Simulation summary

r2SCAN+rVV10 predicts that CdZn2Be2S5 [No. 5] has a magnetic moment of 0.00 Bohr magnetons per atom.

PET-MAD-S 1.6 (machine-learned potential) gives BaAuIn [No. 187] a K0 of 41 GPa.

r2SCAN meta-GGA gives Sc2CoAgSn2 [No. 156] a max. atomic-sphere spin moment ms of 1.58 μ_B.

r2SCAN meta-GGA predicts that RbBiO2 [No. 15] has a hole polaron binding energy (Fröhlich model) of 189 meV and an electron Fröhlich polaron binding energy of 132 meV.

optB88-vdW predicts that YPt2NiB [No. 123] has a formation energy from the elements of -0.71 eV per atom.

r2SCAN with HSE06 band edges gives Ca_Sn in Ca6SnO8 [No. 225] (remark: further charges may be stable) a free-to-bound emission linewidth at 300 K (electron capture in charge state -1) of 0.57 eV.

r2SCAN+U gives Li5Mn3O8 [P1] an average Bader volume of Li of 2.9 Å3, an average Bader volume of Mn of 6.9 Å3 and an average Bader volume of O of 12.6 Å3.

RPA predicts that titanite-type CaSi2O5 [No. 15] (r2SCAN-optimized structure) (remark: Reuss's bound; only a stand-in for this quantity) has a K0 of 174 GPa. Measurements on CaSi2O5 (C2/c) find a bulk modulus of 178.2 GPa (titanite structure, A2/a, isothermal, high-pressure phase, K' fixed at 4, high-pressure X-ray diffraction).

r2SCAN+U gives Ca2FeNbO6 [No. 14] a mean force-constant self-term for Ca of 120 N/m, a mean force-constant self-term for Fe of 230 N/m, a mean force-constant self-term for Nb of 456 N/m and a mean force-constant self-term for O of 185 N/m.

DFT (PBEsol) predicts that WRe3C2 [No. 194] has a calculated bandgap energy of 0.00 eV.

r2SCAN+rVV10 with HSE06 band edges gives O_S in 4H-SnS2 [No. 186] (2b position, (x, y, z) = (1/3, 2/3, 0.38), growth chemical potentials giving the defect its lowest E_form) a midgap formation energy of 0.71 eV.

r2SCAN meta-GGA predicts that Vac_C× in V4CP2 [No. 189] (C-rich) has a defect formation energy without geometry optimisation of 2.04 eV.

r2SCAN meta-GGA gives Cu2O(SeO3) [P21/c] (at 600 K) a lattice contribution to the thermal conductivity along a within one grain of size 100 nm of 1.7 W/m-K, a phonon thermal conductivity in the b direction inside one 100 nm grain of 2.0 W/m-K and a κL along c in a single 100 nm grain of 1.4 W/m-K.

r2SCAN+SOC gives Cl substituting for N in Ba2PdCuN [P4/mmm] (1 in 6) a substitution energy of -0.86 eV.

r2SCAN meta-GGA gives B on Si's site next to F on O's site in HfSiO4 [I41/amd] a lowest energy found at a separation of 3.3 Å relative to the nearest-neighbor pair (charge state 0) of 1.39 eV, a lowest energy found at a separation of 3.53 Å relative to the nearest-neighbor pair (charge state 0) of 1.46 eV, a lowest energy found at a separation of 3.99 Å relative to the nearest-neighbor pair (charge state 0) of 1.52 eV and a lowest energy found at a separation of 4.34 Å relative to the nearest-neighbor pair (charge state 0) of 1.45 eV.

r2SCAN meta-GGA gives CaMg2AsN [No. 123] an elastic constant C11 of 174 GPa, an elastic constant C12 of 60.6 GPa, an elastic constant C13 of 26.8 GPa, an elastic constant C33 of 169 GPa, an elastic constant C44 of 61.5 GPa and an elastic constant C66 of 97.6 GPa.

r2SCAN meta-GGA gives V4Cr3Ni [Pmmm] an elastic constant C44 of 95.6 GPa, an elastic constant C55 of 65.8 GPa and an elastic constant C66 of 67.0 GPa.

r2SCAN meta-GGA gives BaSrMg4Ag6 [No. 191] ((10-10) in-plane biaxial strain of +4.5%, no out-of-plane cell relaxation) a ⟨dNN⟩ of 3.002 Å, a shortest Mg–neighbor distance in the first coordination shell of 2.871 Å and a longest Mg bond length in the first coordination shell of 2.966 Å.

v2-sregTM predicts that a (001)-oriented Ta3Al surface [No. 63] (film thickness 9.3 Å) has an electron work function of 4.92 eV.

r2SCAN + spin-orbit coupling gives p-type carriers in ScNbIr2Sb2 [No. 31] (remark: The undoped crystal's own electrons and holes change the coefficient by 10 μV/K or more up to 10¹⁸ per cm³ at 600 K and up to 10¹⁹ at 900 K, and the second set's often at heavier doping and lower temperature too. Those values, of which some even have their sign reversed, hang on the gap, and on giving electrons and holes the same relaxation time. HSE06 gives these bands a gap of 0.94 eV) a max. power factor/τ (T = 300 K) of 6.2 ×10¹⁰ W/(m K² s), a max. power factor/τ (T = 600 K) of 12 ×10¹⁰ W/(m K² s) and a max. power factor/τ (T = 900 K) of 17 ×10¹⁰ W/(m K² s).

r2SCAN+rVV10 predicts that a VP(10-10) (P6_3/mmc)/CaO(100) (Fm-3m) junction (remark: this method failed a lab check: work of separation) has an interface separation energy of 0.454 J m-2.

r2SCAN meta-GGA gives Li2AgSbS4 [No. 82] a vibrational contribution to the free energy at 50 K of 40 meV per atom, a vibrational contribution to the free energy at 100 K of 36 meV per atom, a vibrational contribution to the free energy at 200 K of 18 meV per atom, a vibrational contribution to the free energy at 298 K of -10 meV per atom, a vibrational contribution to the free energy at 600 K of -135 meV per atom and a vibrational contribution to the free energy at 1000 K of -359 meV per atom.

DFT (PBEsol) predicts that OsPdBi [No. 216] has a lowest zone-centre optic mode frequency (negative when imaginary) of 145.3 1/cm.

r2SCAN meta-GGA predicts that BaSr2Ti2O7 [No. 139] has an effective mass of holes in the a–b plane of 2.3 m₀ and a hole mass parallel to the c-axis of 2.0 m₀.

r2SCAN meta-GGA predicts that TiCoNiIn [F-43m] has an abs. cross section per particle volume (small sphere in water, 400–700 nm) of 9.9 μm²/μm³ and an abs. cross section per particle volume (small sphere in water, 700–1350 nm) of 3.0 μm²/μm³.

PET-OMat-S (machine-learned potential) predicts that Ir2CuNiAl4 [No. 21] has a lowest zone-centre optic mode frequency (negative when imaginary) of 107.0 1/cm.

r2SCAN meta-GGA predicts that Sc3Te [No. 63] has an ωp of 2.50 eV, an rms electron group velocity at EF of 2.80 ×10⁵ m/s, a ρ0λ product of 22.9 ×10⁻¹⁶ Ω m², a minimum plasma frequency of 1.44 eV, a ħω_p (max) of 3.16 eV and a best-axis ρλ of 14.8 ×10⁻¹⁶ Ω m².

r2SCAN meta-GGA predicts that Pt5TlP [P4/mmm] has a NN Pt–P separation of 2.43 Å and a NN Pt–Tl separation of 2.81 Å.

r2SCAN meta-GGA gives NaTbS2 [No. 166] an E(VB) − E(VB−1) of 0.00 eV.

r2SCAN+rVV10 predicts that a BaF2(111) (Fm-3m)/KInTe2(100) (I4/mcm) junction has an interface separation energy of 0.216 J m-2, a shortest interatomic distance across the interface of 2.75 Å and an interface dipole (ID) of -0.751 eV.

r2SCAN meta-GGA gives Cu3MoO3F3 [No. 146] a 2p-projected electron count per F site in the occupied bands of 5.6 and a DOS-weighted average of E − E_VBM over occupied F 2p states of -5.73 eV.

r2SCAN meta-GGA predicts that TaNbPt2 [No. 65] has an elastic constant C11 of 484 GPa, an elastic constant C12 of 180 GPa, an elastic constant C13 of 96.7 GPa, an elastic constant C22 of 443 GPa, an elastic constant C23 of 179 GPa and an elastic constant C33 of 488 GPa.